formula; symmetry; functional; result
Ca3MgAg; P2_1/m, No. 11; r2SCAN; "magnesium electric field gradient (V_zz) -0.32 ×10²¹ V/m²; magnesium electric field gradient (EFG) asymmetry parameter 0.64; size of the Mg NMR quadrupolar coupling C_Q 1.55 MHz; max. NQR freq. (Mg) 0.434 MHz; silver electric field gradient (V_zz) -6.08 ×10²¹ V/m²; silver electric field gradient (EFG) asymmetry parameter 0.16"
Sc2Rh4Pt2B; I4/mmm, No. 139; r2SCAN; "scandium electric field gradient (V_zz) 0.13 ×10²¹ V/m²; scandium electric field gradient (EFG) asymmetry parameter 0.00; size of the Sc NMR quadrupolar coupling C_Q 0.706 MHz; max. NQR freq. (Sc) 0.151 MHz; rhodium electric field gradient (V_zz) -2.91 ×10²¹ V/m²"
CsLiAuSb; R3m, No. 160; r²SCAN+rVV10; "cesium electric field gradient (V_zz) -9.47 ×10²¹ V/m²; cesium electric field gradient (EFG) asymmetry parameter 0.00; size of the Cs NMR quadrupolar coupling C_Q 0.786 MHz; max. NQR freq. (Cs) 0.168 MHz; lithium electric field gradient (V_zz) 0.25 ×10²¹ V/m²; lithium electric field gradient (EFG) asymmetry parameter 0.00"
Ba3CeZrS6; R-3c, No. 167; r²SCAN+rVV10; "barium electric field gradient (V_zz) 4.64 ×10²¹ V/m²; barium electric field gradient (EFG) asymmetry parameter 0.82; size of the Ba NMR quadrupolar coupling C_Q 26.5 MHz; max. NQR freq. (Ba) 14.6 MHz; zirconium electric field gradient (V_zz) -7.28 ×10²¹ V/m²; zirconium electric field gradient (EFG) asymmetry parameter 0.00"
Nb14RuIr; Cmmm, No. 65; r2SCAN; "ruthenium electric field gradient (V_zz) 11.2 ×10²¹ V/m²; ruthenium electric field gradient (EFG) asymmetry parameter 0.31; size of the Ru NMR quadrupolar coupling C_Q 124 MHz; max. NQR freq. (Ru) 36.6 MHz"
WNiPt2; Pmmm; r2SCAN; "tungsten electric field gradient (V_zz) 8.54 ×10²¹ V/m²; nickel electric field gradient (V_zz) 4.65 ×10²¹ V/m²; nickel electric field gradient (EFG) asymmetry parameter 0.44; size of the Ni NMR quadrupolar coupling C_Q 18.2 MHz; max. NQR freq. (Ni) 9.39 MHz"
Sr3In9Al2; Immm, No. 71; r2SCAN; "aluminum electric field gradient (V_zz) 1.20 ×10²¹ V/m²; aluminum electric field gradient (EFG) asymmetry parameter 0.53; size of the Al NMR quadrupolar coupling C_Q 4.25 MHz; max. NQR freq. (Al) 1.21 MHz"
SrZrPd2Sb2; P-3m1, No. 164; r2SCAN; "strontium electric field gradient (V_zz) -1.02 ×10²¹ V/m²; strontium electric field gradient (EFG) asymmetry parameter 0.00; size of the Sr NMR quadrupolar coupling C_Q 7.51 MHz; max. NQR freq. (Sr) 1.25 MHz; zirconium electric field gradient (V_zz) 5.62 ×10²¹ V/m²; zirconium electric field gradient (EFG) asymmetry parameter 0.00"
Ag7Au3Zn; P3m1; r2SCAN; "zinc electric field gradient (V_zz) -0.62 ×10²¹ V/m²; zinc electric field gradient (EFG) asymmetry parameter 0.00; size of the Zn NMR quadrupolar coupling C_Q 1.83 MHz; max. NQR freq. (Zn) 0.549 MHz"
LaMg2Rh2; P4/mbm; r2SCAN; "lanthanum electric field gradient (V_zz) 20.5 ×10²¹ V/m²; lanthanum electric field gradient (EFG) asymmetry parameter 0.00; size of the La NMR quadrupolar coupling C_Q 102 MHz; max. NQR freq. (La) 21.9 MHz; magnesium electric field gradient (V_zz) -0.91 ×10²¹ V/m²; magnesium electric field gradient (EFG) asymmetry parameter 0.19"
Ca2AgGe; P4/mmm, No. 123; r2SCAN; "calcium electric field gradient (V_zz) -0.91 ×10²¹ V/m²; calcium electric field gradient (EFG) asymmetry parameter 0.00; size of the Ca NMR quadrupolar coupling C_Q 0.897 MHz; max. NQR freq. (Ca) 0.192 MHz; silver electric field gradient (V_zz) 3.63 ×10²¹ V/m²; silver electric field gradient (EFG) asymmetry parameter 0.00"
YPdSn; Pnma, No. 62; r2SCAN; "tin electric field gradient (V_zz) 11.6 ×10²¹ V/m²; tin electric field gradient (EFG) asymmetry parameter 0.03"
SrAg2PbBr6; R-3, No. 148; r²SCAN+rVV10; "silver electric field gradient (V_zz) 0.49 ×10²¹ V/m²; silver electric field gradient (EFG) asymmetry parameter 0.01; strontium electric field gradient (V_zz) 0.49 ×10²¹ V/m²; strontium electric field gradient (EFG) asymmetry parameter 0.01; size of the Sr NMR quadrupolar coupling C_Q 3.58 MHz; max. NQR freq. (Sr) 0.597 MHz"
V6IrSi; Pm-3; r2SCAN; "vanadium electric field gradient (V_zz) -2.81 ×10²¹ V/m²; vanadium electric field gradient (EFG) asymmetry parameter 0.34; size of the V NMR quadrupolar coupling C_Q 3.53 MHz; max. NQR freq. (V) 0.747 MHz; iridium electric field gradient (V_zz) 0.00 ×10²¹ V/m²; silicon electric field gradient (V_zz) 0.00 ×10²¹ V/m²"
Sr4TlSb3O; I4/mcm, No. 140; r²SCAN+rVV10; "oxygen electric field gradient (V_zz) -0.20 ×10²¹ V/m²; oxygen electric field gradient (EFG) asymmetry parameter 0.00; size of the O NMR quadrupolar coupling C_Q 0.124 MHz; max. NQR freq. (O) 0.037 MHz"
Nb4SnC2P; P-6m2, No. 187; r2SCAN; "tin electric field gradient (V_zz) -26.6 ×10²¹ V/m²; tin electric field gradient (EFG) asymmetry parameter 0.00; carbon electric field gradient (V_zz) 0.28 ×10²¹ V/m²; carbon electric field gradient (EFG) asymmetry parameter 0.00; phosphorus electric field gradient (V_zz) -1.40 ×10²¹ V/m²; phosphorus electric field gradient (EFG) asymmetry parameter 0.00"
La2ScPt4Zn3; P-4m2, No. 115; r2SCAN; "lanthanum electric field gradient (V_zz) 2.44 ×10²¹ V/m²; size of the La NMR quadrupolar coupling C_Q 12.2 MHz; max. NQR freq. (La) 2.60 MHz; scandium electric field gradient (V_zz) 0.93 ×10²¹ V/m²; scandium electric field gradient (EFG) asymmetry parameter 0.00"
Ag2ZnSiTe4; I-4, No. 82; r²SCAN+rVV10; "zinc electric field gradient (V_zz) -0.30 ×10²¹ V/m²; zinc electric field gradient (EFG) asymmetry parameter 0.00; size of the Zn NMR quadrupolar coupling C_Q 0.879 MHz; max. NQR freq. (Zn) 0.264 MHz; silicon electric field gradient (V_zz) 0.05 ×10²¹ V/m²; silicon electric field gradient (EFG) asymmetry parameter 0.00"
Cs6Au3H2Cl; C2/m; r²SCAN+rVV10; "hydrogen electric field gradient (V_zz) -0.014 ×10²¹ V/m²; hydrogen electric field gradient (EFG) asymmetry parameter 0.68; size of the H NMR quadrupolar coupling C_Q 0.0010 MHz; max. NQR freq. (H) 0.0009 MHz; chlorine electric field gradient (V_zz) 0.42 ×10²¹ V/m²; chlorine electric field gradient (EFG) asymmetry parameter 0.70"
ScPaVO6; C2, No. 5; r2SCAN; "scandium electric field gradient (V_zz) 1.78 ×10²¹ V/m²; scandium electric field gradient (EFG) asymmetry parameter 0.46; size of the Sc NMR quadrupolar coupling C_Q 9.46 MHz; max. NQR freq. (Sc) 1.98 MHz; vanadium electric field gradient (V_zz) 3.80 ×10²¹ V/m²; vanadium electric field gradient (EFG) asymmetry parameter 0.19"
YTaN2; R-3m, No. 166; r2SCAN; "nitrogen electric field gradient (V_zz) -0.63 ×10²¹ V/m²; nitrogen electric field gradient (EFG) asymmetry parameter 0.00; size of the N NMR quadrupolar coupling C_Q 0.313 MHz; max. NQR freq. (N) 0.235 MHz"
TlUVO6; C2, No. 5; r2SCAN; "thallium electric field gradient (V_zz) -5.57 ×10²¹ V/m²; thallium electric field gradient (EFG) asymmetry parameter 0.13; uranium electric field gradient (V_zz) 76.0 ×10²¹ V/m²; uranium electric field gradient (EFG) asymmetry parameter 0.65; vanadium electric field gradient (V_zz) 5.69 ×10²¹ V/m²; vanadium electric field gradient (EFG) asymmetry parameter 0.53"
La3YRu8P8; P4/mmm, No. 123; r2SCAN; "yttrium electric field gradient (V_zz) -3.97 ×10²¹ V/m²; yttrium electric field gradient (EFG) asymmetry parameter 0.00"
Ba2Cu2GaF12; P-1, No. 2; r2SCAN; "barium electric field gradient (V_zz) 1.91 ×10²¹ V/m²; barium electric field gradient (EFG) asymmetry parameter 0.72; size of the Ba NMR quadrupolar coupling C_Q 10.9 MHz; max. NQR freq. (Ba) 5.91 MHz; copper electric field gradient (V_zz) 7.56 ×10²¹ V/m²; copper electric field gradient (EFG) asymmetry parameter 0.18"
CaIrSn; P-62m; r2SCAN; "calcium electric field gradient (V_zz) -1.35 ×10²¹ V/m²; calcium electric field gradient (EFG) asymmetry parameter 0.12; size of the Ca NMR quadrupolar coupling C_Q 1.33 MHz; max. NQR freq. (Ca) 0.284 MHz; tin electric field gradient (V_zz) -6.23 ×10²¹ V/m²; tin electric field gradient (EFG) asymmetry parameter 0.41"
CsPdSe; C2/m, No. 12; r²SCAN+rVV10; "cesium electric field gradient (V_zz) -4.51 ×10²¹ V/m²; cesium electric field gradient (EFG) asymmetry parameter 0.40; size of the Cs NMR quadrupolar coupling C_Q 0.374 MHz; max. NQR freq. (Cs) 0.079 MHz; selenium electric field gradient (V_zz) -26.6 ×10²¹ V/m²; selenium electric field gradient (EFG) asymmetry parameter 0.11"
CdMn2Br6; C2/m, No. 12; r²SCAN+U+rVV10; "cadmium electric field gradient (V_zz) 1.08 ×10²¹ V/m²; cadmium electric field gradient (EFG) asymmetry parameter 0.74; manganese electric field gradient (V_zz) 0.36 ×10²¹ V/m²; manganese electric field gradient (EFG) asymmetry parameter 0.32; size of the Mn NMR quadrupolar coupling C_Q 2.86 MHz; max. NQR freq. (Mn) 0.841 MHz"
YCuSn2; P4/nmm, No. 129; r2SCAN; "yttrium electric field gradient (V_zz) 0.08 ×10²¹ V/m²; yttrium electric field gradient (EFG) asymmetry parameter 0.00; copper electric field gradient (V_zz) -0.48 ×10²¹ V/m²; copper electric field gradient (EFG) asymmetry parameter 0.00; size of the Cu NMR quadrupolar coupling C_Q 2.55 MHz; max. NQR freq. (Cu) 1.28 MHz"
Sc5ZrC4; C2/m; r2SCAN; "zirconium electric field gradient (V_zz) -1.33 ×10²¹ V/m²; zirconium electric field gradient (EFG) asymmetry parameter 0.33; size of the Zr NMR quadrupolar coupling C_Q 5.64 MHz; max. NQR freq. (Zr) 1.66 MHz"
BaAg2SiTeSe3; Cm, No. 8; r²SCAN+rVV10; "silver electric field gradient (V_zz) 10.1 ×10²¹ V/m²; silver electric field gradient (EFG) asymmetry parameter 0.20; barium electric field gradient (V_zz) -2.33 ×10²¹ V/m²; barium electric field gradient (EFG) asymmetry parameter 0.27; size of the Ba NMR quadrupolar coupling C_Q 13.3 MHz; max. NQR freq. (Ba) 6.74 MHz"
NaInGe2Cl6; C2/c, No. 15; r²SCAN+rVV10; "sodium electric field gradient (V_zz) -0.42 ×10²¹ V/m²; sodium electric field gradient (EFG) asymmetry parameter 0.49; size of the Na NMR quadrupolar coupling C_Q 1.05 MHz; max. NQR freq. (Na) 0.548 MHz; indium electric field gradient (V_zz) 3.94 ×10²¹ V/m²; indium electric field gradient (EFG) asymmetry parameter 0.57"
CaSc3(BO3)4; R32, No. 155; r2SCAN; "calcium electric field gradient (V_zz) -1.13 ×10²¹ V/m²; calcium electric field gradient (EFG) asymmetry parameter 0.00; size of the Ca NMR quadrupolar coupling C_Q 1.12 MHz; max. NQR freq. (Ca) 0.239 MHz; scandium electric field gradient (V_zz) -1.94 ×10²¹ V/m²; scandium electric field gradient (EFG) asymmetry parameter 0.52"